Calculated properties

[HSE] P4W (space group C2/c, monoclinic): calculated E_gap = 0.0 eV
[r²SCAN] AuMgPt2 (space group P4/mmm, tetragonal): unscreened Drude plasma energy = 5.73 eV, minimum Drude plasma frequency over polarization directions = 5.51 eV, plasmonic FOM (−Re ε/Im ε) at 633 nm = 0.30, solar absorptance at zero transmittance = 35 %, daylight transmittance of a 10 nm film = 23 %, hyperbolic window width = 0.00 eV
[r²SCAN+rVV10 with HSE06 band edges] YAgTe2 (space group P-421m), F on Te's site (remark: further charges may be stable): (-/+) charge transition level above the VBM = 1.20 eV, (-/+) charge transition level below the CBM = 0.25 eV
[r²SCAN, with independent particles] Al5CuMo2 (space group P-4m2, tetragonal), gap: HSE06, wavelength: 365, period: 100, width: 30, height: 150: film refractive index at 365 nm = 3.82, Im(ñ) of the film at 365 nm = 2.70
[r²SCAN+rVV10] Cd4NaP3 (space group R-3m, rhombohedral): crystallographic density D_x = 5.25 g/cm^3, ΔE vs. competing phases = -6 meV per atom, cohesive energy per atom = 2.39 eV atom⁻¹
[r²SCAN+U] CoO2Pd delafossite: electric field gradient (EFG) V_zz at cobalt nuclei = 1.21 ×10²¹ V/m², EFG asymmetry (Co) = 0.00, absolute value of the nuclear quadrupole coupling constant of cobalt = 12.3 MHz, highest nuclear quadrupole resonance frequency of cobalt = 2.64 MHz, electric field gradient (EFG) V_zz at oxygen nuclei = 3.50 ×10²¹ V/m², EFG asymmetry (O) = 0.00
[r²SCAN] PtRu2V (space group P4/mmm, tetragonal): DOS at the Fermi level (SOC included) = 0.79 per eV per atom, cohesion energy calculated with SO coupling = 5.82 eV atom⁻¹
[r²SCAN] B2V4Zr (space group Cmmm, orthorhombic): electric field gradient (EFG) V_zz at zirconium nuclei = -2.59 ×10²¹ V/m², EFG asymmetry (Zr) = 0.17, absolute value of the nuclear quadrupole coupling constant of zirconium = 11.0 MHz, highest nuclear quadrupole resonance frequency of zirconium = 3.29 MHz, electric field gradient (EFG) V_zz at boron nuclei = -0.50 ×10²¹ V/m², EFG asymmetry (B) = 0.05
[r²SCAN+rVV10] NiV2Se6 (space group C2/m): DOS(E_F) = 0.27 per eV per atom
[r²SCAN with spin–orbit coupling] Cd2Te3Zn (space group Cc, monoclinic), positive charge carriers (holes): Seebeck coefficient at 900 K and a carrier concentration of 1e+18 cm⁻³ = 618 μV K⁻¹, Seebeck coefficient at 900 K and a carrier concentration of 1e+19 cm⁻³ = 422 μV K⁻¹, Seebeck coefficient at 900 K and a carrier concentration of 1e+20 cm⁻³ = 232 μV K⁻¹, Seebeck coefficient at 900 K and a carrier concentration of 1e+21 cm⁻³ = 85 μV K⁻¹
[r²SCAN+U] Nd3FeO6 (space group Cmc21): B/G = 2.46, longitudinal wave velocity = 5.69 km s⁻¹, transverse acoustic velocity = 2.92 km s⁻¹, Debye sound velocity v_D = 3.27 km s⁻¹, T_D = 395 K, minimum lattice thermal conductivity κ_min = 1.1 W/m-K
[r²SCAN+rVV10] ordered AgGe0.5Si0.5Te2 (space group Fmm2, orthorhombic): conduction-band effective mass = 0.23 m_0
[r²SCAN+U] CrCsO7V2 (space group P2/c, monoclinic): electric field gradient (EFG) V_zz at cesium nuclei = 7.33 ×10²¹ V/m², EFG asymmetry (Cs) = 0.20, absolute value of the nuclear quadrupole coupling constant of cesium = 0.608 MHz, highest nuclear quadrupole resonance frequency of cesium = 0.130 MHz, electric field gradient (EFG) V_zz at chromium nuclei = -3.27 ×10²¹ V/m², EFG asymmetry (Cr) = 0.84
[r²SCAN] BCo2 (space group I4/mcm, tetragonal), Co 2p photoelectron line, reference: CoTe2, in space group 164: binding energy relative to the Fermi level = 778.54 eV, chemical shift of the core level = 0.48 eV, initial-state shift = 0.92 eV, final-state contribution to the CLS = -0.44 eV
[r²SCAN] BaO2Zn (space group R-3m, rhombohedral): absolute value of the nuclear quadrupole coupling constant of zinc = 63.1 MHz, highest nuclear quadrupole resonance frequency of zinc = 18.9 MHz, electric field gradient (EFG) V_zz at oxygen nuclei = 7.56 ×10²¹ V/m², EFG asymmetry (O) = 0.00, absolute value of the nuclear quadrupole coupling constant of oxygen = 4.68 MHz, highest nuclear quadrupole resonance frequency of oxygen = 1.40 MHz
[vdW-DF-cx] SrSn2P2 (space group R-3m): E_f = -0.6 eV atom⁻¹
[r²SCAN] N2ScZr (space group R-3m, rhombohedral): reflectance at a wavelength of 450 nm = 11 %, reflectance at a wavelength of 550 nm = 60 %, reflectance at a wavelength of 633 nm = 83 %, reflectance at a wavelength of 650 nm = 85 %
[r²SCAN+U+rVV10] Br8Fe7O18Sb10 (space group P-1, triclinic): crystallographic density D_x = 5.20 g/cm^3, ΔE vs. competing phases = -9 meV per atom
[r²SCAN] chalcopyrite GeMgP2: shear modulus = 35.1 GPa, E = 90.5 GPa, transverse contraction ratio = 0.29, crystallographic density D_x = 2.99 g/cm^3, bulk modulus (K) = 71.1 GPa, universal anisotropy factor A_U = 0.93; vs experiment: GeMgP2 (sphalerite, F-43m): density = 2.92 g/cm³ (298 K, X-ray)
[HSE] As2CsGaRb2 (space group Ibam, orthorhombic): calculated minimum vertical gap between the valence and conduction bands = 1.00 eV, calculated band gap with SOC = 1.00 eV
[r²SCAN+rVV10] C20H12CuN2O4 (space group C2/c): average N Bader charge = -1.33 e, average H Bader charge = 0.10 e, average Cu Bader charge = 1.16 e, average C Bader charge = 0.26 e, average O Bader charge = -1.23 e
[MACE-MPA-0 (machine-learned potential)] As2LaP2Sc3 (space group Cmm2, orthorhombic), 2 + 2 superlattice: E_f = -1.4 eV atom⁻¹
[r²SCAN] La3Ag2Au4 (space group C2/m) (remark: metallic, and in good metals electrons carry most of the heat): B/G = 4.82, longitudinal wave velocity = 2.97 km s⁻¹, transverse acoustic velocity = 1.20 km s⁻¹, Debye sound velocity v_D = 1.36 km s⁻¹, T_D = 139 K, minimum lattice thermal conductivity κ_min = 0.36 W/m-K
[r²SCAN+DMFT at 600 K with a fixed double counting] La4NiRh3 (space group Pmm2, orthorhombic): smaller of the magnetic-ion shares of the valence and conduction band edge states in DMFT, taken as 0 when no gap exists or a wide band sets it = 0.00 %